* Si$_2$SnGe (Cc, no. 9), under uniaxial strain of +2% in the [001] direction: GFN1-xTB (tight binding) minimum optical phonon frequency ω$_{min}$ at the Γ point (imaginary modes negative) 46.73 cm^-1
* Pt2AuZn3 (P4/mmm): HSE06 hybrid DFT minimum optical phonon frequency ω$_{min}$ at the Γ point (imaginary modes negative) 43.30 cm^-1
* V$_5$Ir (Cmmm, no. 65): HSE06 hybrid DFT minimum optical phonon frequency ω$_{min}$ at the Γ point (imaginary modes negative) 151.5 cm^-1
* Ba$_2$SeTe (P4/mmm, no. 123): r2SCAN meta-GGA minimum optical phonon frequency ω$_{min}$ at the Γ point (imaginary modes negative) 46.46 cm^-1, lattice thermal conductivity at 300 K, averaged over x, y and z 3.342 W/mK, basal-plane (⊥ c) lattice thermal conductivity at T = 300 K 3.426 W/mK, phonon thermal conductivity along the c-axis at 300 K 3.175 W/mK, κ$_l$,avg (300 K, no isotope scattering) 3.386 W/mK
* C$_{10}$H$_8$N$_2$O$_2$Te (P$\bar{1}$, no. 2): SevenNet-l3i5+D3(BJ) (machine-learned potential) (remark: doubtful: it relaxed to a cell whose proportions differ from the given one's by over 8%) minimum optical phonon frequency ω$_{min}$ at the Γ point (imaginary modes negative) 38.80 cm^-1
* TiRh$_3$In$_2$ (P4/mmm, no. 123): DFT (PBEsol) minimum optical phonon frequency ω$_{min}$ at the Γ point (imaginary modes negative) 79.81 cm^-1, ab-plane electron-phonon resistivity at 300 K 34.46 uOhm cm, e-ph resistivity at 300 K (I ∥ c) 14.71 uOhm cm, λ 0.260, conduction-electron mean free path at 300 K 8.797 nm
* yttrium selenide fluoride (P$\bar{6}$m2, no. 187): DFT (PBEsol) minimum optical phonon frequency ω$_{min}$ at the Γ point (imaginary modes negative) 150.0 cm^-1, lattice thermal conductivity at 300 K, averaged over x, y and z 8.317 W/mK, basal-plane (⊥ c) lattice thermal conductivity at T = 300 K 8.394 W/mK, phonon thermal conductivity along the c-axis at 300 K 8.163 W/mK, κ$_l$,avg (300 K, no isotope scattering) 8.579 W/mK, ⟨ε$_∞$⟩ 6.829
* BaCaAg$_2$As$_2$ (P$\bar{3}$m1, no. 164), (11$\bar{2}$0) in-plane biaxial strain of +2%: r2SCAN meta-GGA minimum optical phonon frequency ω$_{min}$ at the Γ point (imaginary modes negative) 44.91 cm^-1
* Cd$_2$OS (P3m1, no. 156): SevenNet-l3i5 (machine-learned potential) minimum optical phonon frequency ω$_{min}$ at the Γ point (imaginary modes negative) 42.93 cm^-1
* BaSrMgB$_2$O$_6$ (Cm, no. 8): MACE-MPA-0 (machine-learned potential) minimum optical phonon frequency ω$_{min}$ at the Γ point (imaginary modes negative) 69.04 cm^-1
* AuCuGa2O4 (P-6m2), at 4 GPa: PBEsol+D3(BJ) minimum optical phonon frequency ω$_{min}$ at the Γ point (imaginary modes negative) 21.22 cm^-1
* MgRh$_2$NiC (P4/mmm, no. 123), (110) in-plane biaxial strain of -2.4%: r2SCAN meta-GGA (remark: doubtful) minimum optical phonon frequency ω$_{min}$ at the Γ point (imaginary modes negative) -37.78 cm^-1
* Sr2PtO4 (Cmmm), on the lattice of Ca2PtO4: r2SCAN meta-GGA minimum optical phonon frequency ω$_{min}$ at the Γ point (imaginary modes negative) 52.62 cm^-1, ⟨ε$_∞$⟩ 4.160, directionally averaged long-wavelength refractive index 2.040
* AlGaSe$_5$ (I$\bar{4}$, no. 82), 2 GPa: DFT (PBEsol) minimum optical phonon frequency ω$_{min}$ at the Γ point (imaginary modes negative) 86.03 cm^-1, ⟨ε$_∞$⟩ 11.97, directionally averaged long-wavelength refractive index 3.460, birefringence n$_∥$ − n$_⊥$ relative to the optic axis -0.812
* K3SbSe3 (R3m): r2SCAN meta-GGA minimum optical phonon frequency ω$_{min}$ at the Γ point (imaginary modes negative) 61.42 cm^-1, ⟨ε$_∞$⟩ 4.178, directionally averaged long-wavelength refractive index 2.044, birefringence n$_∥$ − n$_⊥$ relative to the optic axis -0.250
* TiWNiAl5 (P2): EAM (force field) (remark: doubtful: it relaxed to a cell whose proportions differ from the given one's by over 8%) minimum optical phonon frequency ω$_{min}$ at the Γ point (imaginary modes negative) 47.91 cm^-1
* strontium orthoplumbate (P2$_1$/m, no. 11): DFT (PBEsol) minimum optical phonon frequency ω$_{min}$ at the Γ point (imaginary modes negative) -105.2 cm^-1, ⟨ε$_∞$⟩ 3.899, directionally averaged long-wavelength refractive index 1.974
* AgAl$_3$ (Pmmm, no. 47), keeping the NiAl$_3$ lattice: DFT-LDA minimum optical phonon frequency ω$_{min}$ at the Γ point (imaginary modes negative) 146.4 cm^-1
* BeGaAlSe$_4$ (I$\bar{4}$, no. 82), under biaxial strain of +1.6% in the (001) plane, other dimensions fixed: r2SCAN meta-GGA minimum optical phonon frequency ω$_{min}$ at the Γ point (imaginary modes negative) 96.88 cm^-1
* YZn2Al2 (I4/mmm): DFT-LDA minimum optical phonon frequency ω$_{min}$ at the Γ point (imaginary modes negative) 102.8 cm^-1
* Sr$_2$SCl$_2$ (R$\bar{3}$m, no. 166), keeping the Sr$_2$SBr$_2$ lattice: vdW-DF-cx minimum optical phonon frequency ω$_{min}$ at the Γ point (imaginary modes negative) 66.24 cm^-1
* Sr3VPO8 (R3m), at 5 GPa: HSE06 hybrid DFT minimum optical phonon frequency ω$_{min}$ at the Γ point (imaginary modes negative) -55.39 cm^-1
* Bi$_3$AsS$_6$ (R3m, no. 160): r2SCAN+D3(BJ) minimum optical phonon frequency ω$_{min}$ at the Γ point (imaginary modes negative) -81.36 cm^-1
* MoPt$_2$Ge$_3$ (Pmc2$_1$, no. 26): PET-MAD-S 1.6 (machine-learned potential) minimum optical phonon frequency ω$_{min}$ at the Γ point (imaginary modes negative) 48.19 cm^-1
* SnSi3C2Ge2 (Pmm2): r2SCAN meta-GGA minimum optical phonon frequency ω$_{min}$ at the Γ point (imaginary modes negative) 56.25 cm^-1
* MoIr (P4/mmm, no. 123): vdW-DF3-opt1 minimum optical phonon frequency ω$_{min}$ at the Γ point (imaginary modes negative) 138.2 cm^-1
* La2SnO2 (I4/mmm): HSE06 hybrid DFT minimum optical phonon frequency ω$_{min}$ at the Γ point (imaginary modes negative) 64.02 cm^-1
* BaYCuS$_3$ (Cmcm, no. 63), +1.12% [001]/[010] shear strain: r2SCAN meta-GGA minimum optical phonon frequency ω$_{min}$ at the Γ point (imaginary modes negative) 62.63 cm^-1, ⟨ε$_∞$⟩ 6.027, directionally averaged long-wavelength refractive index 2.455
* RhPt$_2$Sn$_2$ (P$\bar{3}$m1, no. 164): SevenNet-l3i5 (machine-learned potential) minimum optical phonon frequency ω$_{min}$ at the Γ point (imaginary modes negative) 45.56 cm^-1
* lithium gallium sulfide (P$\bar{4}$m2, no. 115): DFT (PBEsol) minimum optical phonon frequency ω$_{min}$ at the Γ point (imaginary modes negative) 115.2 cm^-1, ⟨ε$_∞$⟩ 5.071, directionally averaged long-wavelength refractive index 2.252, birefringence n$_∥$ − n$_⊥$ relative to the optic axis -0.144
* Mg$_3$ZnAl$_2$P$_2$N$_8$ (P1, no. 1): PET-OMat-S (machine-learned potential) minimum optical phonon frequency ω$_{min}$ at the Γ point (imaginary modes negative) 154.1 cm^-1
* Ge$_2$BiGaSe$_5$ (Cm, no. 8), keeping the Ge$_2$BiSbSe$_5$ lattice: PET-OMat-S (machine-learned potential) minimum optical phonon frequency ω$_{min}$ at the Γ point (imaginary modes negative) -128.8 cm^-1